First-principles data

r²SCAN + SOC gives LaP₃Zn₃ (space group P6₃/m) a spin splitting of the valence band of 0.00 meV, a valence-band linear Rashba/Dresselhaus spin-splitting coefficient of 0.00 eV Å, a spin splitting ΔCB of 0.00 meV and a spin-splitting strength α in the conduction band of 0.00 eV Å.

DFT (PBEsol) predicts that B substituting for C (next to 2 Ge and 2 Si) in Ge3Si7C2 (space group Cm) (1 in 6) has a D(E) averaged from about 0.4 eV below to about 0.4 eV above EF of 0.095 states/eV per atom.

r2SCAN meta-GGA gives IrMnTaZn (space group I4̄m2) a modulus of elasticity in shear of 53.3 GPa, a tensile modulus of 146 GPa, a lateral contraction ratio ν of 0.37, a calculated density of 13.8 g/cm³, an incompressibility K of 194 GPa and a universal anisotropy index A^U of 13.

r2SCAN meta-GGA predicts that CaGa₂La₂Pd₄ (space group C2/m) has a Ca-3d N(EF) per eV per Ca atom of 0.29, a La-5d N(EF) per eV per La atom of 0.92, a La-4f N(EF) per eV per La atom of 0.086, a Pd-4d N(EF) per eV per Pd atom of 0.22, a Ga-4s N(EF) per eV per Ga atom of 0.045 and a Ga-4p N(EF) per eV per Ga atom of 0.71.

r2SCAN meta-GGA gives Cu₃S₃SeSn (space group Cm) a real part of the relative permittivity at 633 nm of 5.1 and an imaginary part of the dielectric function at 633 nm of 4.5.

r²SCAN + SOC predicts that C₂H₆Ag₂N₁₂ (space group C2/c) (remark: The undoped crystal's own electrons and holes change the coefficient by 10 μV/K or more up to 10¹⁸ per cm³ at 600 K and up to 10¹⁹ at 900 K, and the second set's often at heavier doping and lower temperature too. Those values hang on the gap, and on giving electrons and holes the same relaxation time. r2SCAN usually makes a gap too narrow. HSE06 gives these bands a gap of 1.70 eV) has an intrinsic carrier concentration at 600 K of 3.3e+17 cm^-3 and an intrinsic carrier concentration at 900 K of 7e+18 cm^-3.

rev-vdW-DF2 gives SrPbTeO6 (space group P312) an electron effective mass m* of 0.41 m₀.

HSE06 hybrid DFT gives tetragonal PtS (under uniaxial strain of -1.5% in the [100] direction) a min. optical phonon freq. at Γ (imag. as negative) of 112.5 cm^-1.